First-principles data

## Ca6PBiCl6 (space group P4/mmm)
PET-OMAD-S (machine-learned potential) results
cell volume: 387.0 Å³
number of atoms in the cell: 14

## Co8Ni2Pt (space group C2/m)
EAM (force field) results
cell volume (22 atoms): 249.5 Å³

## Zn2Cd2SSeTe2 (space group Pmm2)
r²SCAN results
cell volume: 222.1 Å³
number of atoms in the cell: 8

## Ba2LaNbO6 (space group R-3)
r²SCAN results
cell volume (hexagonal axes): 486.0 Å³
number of atoms in the cell: 30